Computed values

V3O2F6 (P-1) by r2SCAN+U => shear modulus 48.9 GPa, Young's modulus 124 GPa, ν 0.27, density 3.89 g/cm^3, hydrostatic bulk modulus 88.0 GPa, universal anisotropy 0.88
Sc2SSeTe (P2_1/m) by HSE06+D3(BJ) => CBM effective mass 0.67 m_0
Zn4Pt2Ca3 (C2/m) by DFT (r2SCAN) => V/N 20.8 Å^3/atom
SnMg2GeP4 (I-4) by DFT (r2SCAN) => stiffness coefficient c11 99.1 GPa, stiffness coefficient c12 49.6 GPa, stiffness coefficient c13 54.5 GPa, stiffness coefficient c33 86.8 GPa, stiffness coefficient c44 45.5 GPa, stiffness coefficient c66 39.6 GPa
PdRuSr2N (P4/mmm) by DFT (r2SCAN) => average partial charge on strontium by Bader partitioning 1.36 e, average partial charge on ruthenium by Bader partitioning -0.17 e, average partial charge on palladium by Bader partitioning -1.16 e, average partial charge on nitrogen by Bader partitioning -1.40 e
Ca5P8 (C2/m) by DFT (r2SCAN) => electron DOS mass m_de 1.3 m_0, conduction-band effective DOS at 300 K 3.5e+19 cm^-3, energy separation between the two lowest conduction bands 0.38 eV, effective mass of a hole (m*_h) 0.76 m_0, m_dh* 1.4 m_0, effective density of states in the valence band at 300 K 4.3e+19 cm^-3
La3B2N4 (Immm) by optB86b-vdW => density 6.48 g/cm^3, ΔE vs. competing phases -22 meV per atom, D(E_F) 0.13 per eV per atom [experiment: density 6.43 g/cm³ (orthorhombic, single crystal, calculated from X-ray cell, X-ray diffraction)]
GaGeO3 (P-31m), (0001) surface, outermost layer Ge, subsurface 3 O, from the bulk band edges by DFT (r2SCAN) => conduction band minimum below the vacuum level 3.55 eV
Cd2AuHf (F-43m) by DFT (PBEsol) => formation energy from the elements -0.22 eV atom⁻¹
Au(111)/MoSe2 monolayer contact by r2SCAN+rVV10 => unrelaxed work of separation W_sep 0.672 J/m2, sheet-to-surface distance 2.855 Å, WF of the contact 5.236 eV, change in vacuum level upon adsorption of the 2D material -0.685 eV
Pt3NbTi2 (Imma) by DFT (r2SCAN) => stiffness coefficient c44 126 GPa, stiffness coefficient c55 155 GPa, stiffness coefficient c66 126 GPa
Os4PrB4 (P4_2/n) by DFT (r2SCAN) (remark: 4f moments left out) => total magnetic moment per atom 0.00 μB/atom
CoMnVTi (P4mm) by DFT (r2SCAN) => formation energy from the elements -0.20 eV atom⁻¹
In5Ru6Nb (Cmmm) by DFT (r2SCAN) => CIELAB lightness L* 76, a* coordinate in CIELAB color space 0.00, color parameter b* -3, chroma in the CIE L*a*b* colour space 3
Ge2Sb4SeTe7 (Cm), point defect Bi_Sb (site 1 of 4), 1 in 12 by r2SCAN+rVV10 => theoretical HOMO-LUMO gap 0.095 eV
Ga(010)/h-BN monolayer contact by r2SCAN+rVV10 => unrelaxed work of separation W_sep 0.220 J/m2, sheet-to-surface distance 3.798 Å, WF of the contact 4.820 eV
Ba2P7Cl (P21/m) by r2SCAN+rVV10 => Ba 5p orbital occupancy per atom 6.0, centroid of the occupied Ba 5p PDOS (E_VBM = 0) -13.03 eV, P 3p orbital occupancy per atom 3.6, Cl 3p orbital occupancy per atom 5.8, centroid of the occupied Cl 3p PDOS (E_VBM = 0) -3.49 eV
R-3m RbHoO2(10-14) with a Fm-3m CaF2(111) overlayer by r2SCAN+rVV10 with HSE06 band edges (remark: 4f levels left out) => VBO (CaF2 relative to RbHoO2) -3.66 eV, CBO (CaF2 relative to RbHoO2) 0.772 eV
ZrTl2F6 (P-3m1), +1% biaxial strain in the (0001) plane by hybrid DFT (HSE06) => theoretical bandgap 6.08 eV
Zn3Ca (Pnma) by DFT (r2SCAN) => Ca 3d contribution to N(E_F) in states per eV per Ca atom 0.58, Zn 3d contribution to N(E_F) in states per eV per Zn atom 0.006
Sn3Ni2RhSc3, slab model of the (10-10) surface, about 13 Å thick (on the ordered crystal's own axes), with Y for the outermost Sc by DFT (PBEsol) => theoretical bandgap 0.00 eV
InNa2KCl4 (P2/m) by hybrid DFT (HSE06) => theoretical bandgap 3.64 eV
NaCl-type caesium hydride by r2SCAN+rVV10 => CBM effective mass 0.47 m_0
Rb2Pb2AsP (P3m1) by r2SCAN shifted to the HSE06 gap+SOC => theoretical onset energy in excess of the band gap E_g 0.08 eV, direct optical absorption onset E_onset at 10 μm⁻¹ 1.66 eV, linear absorption coefficient (direct transitions, 589 nm) 22 per μm, maximum theoretical PV efficiency for a 0.5-micrometer-thick absorber (direct absorption only) 16.8 %
Pt in place of Co at the interface of CoSi2(001) on Si(001), sevenfold, 1.69×10¹⁴ per cm² by DFT (r2SCAN) (remark: the contact is strongly strained; an idealized interface; this method failed its lab check) => energy on the substitutional site in the interior of Si relative to the main interface site 2.19 eV, energy with respect to the main interfacial site when replacing cobalt in the first atomic layer of CoSi2 0.00 eV, energy relative to the main interface site (Co site, third atomic layer of CoSi2) 0.26 eV, site energy when replacing cobalt in the interior of CoSi2, with the main interface site taken as zero 0.43 eV
BaAl2Ge2 (I4/mmm) by DFT (r2SCAN) => plasma energy ħω_p 2.1 eV, ⟨v_F²⟩^(1/2) 0.44 ×10⁶ m/s, ħω_ln 13 meV, Allen–Dynes root-mean-square phonon frequency ω_2 20 meV, EPC constant λ × second moment of the phonon energy ⟨ω²⟩ 130 meV², phonon energy at 50% of the integrated e-ph coupling strength λ 14 meV
Am3SbTe2 (Immm) by hybrid DFT (HSE06) => theoretical single-spin-channel band gap 1.25 eV
FeB4O7 (Cmcm) by r2SCAN+U => lowest Γ-point optical vibrational wavenumber 160 1/cm
In4SbP3 (Pm-3m) by PET-OMAD-S (machine-learned potential) => lowest zone-centre optic mode frequency (negative when imaginary) 16.51 1/cm
Sr2Au2In (P4/mbm) by DFT (r2SCAN) => ρλ along the worst axis 18.1 ×10⁻¹⁶ Ω m²
ScNiLa2O6 (P2_1/c), (111) surface, outermost layer 4 O, subsurface O by r2SCAN+U => local moment on the nickel atoms nearest the surface 0.96 μ_B
Mo2Se3S (P3m1), point defect Se_S, in the growth that favours it most by r2SCAN+rVV10 with HSE06 band edges => defect formation energy E^f for a mid-gap Fermi level -0.07 eV